Calculated properties

Calculations on Cs3Ag3As2 (R-3m) with PET-OMat-S+D3(BJ) (machine-learned potential) yield a cell volume V (hexagonal axes) of 781.9 Å³ and a number of formula units Z of 3.
Calculations on Sc2AlGa (P4/mmm) with PET-OMAD-S (machine-learned potential) yield a cell volume V (4 atoms) of 73.60 Å³ and a volume per atom of 18.40 Å³.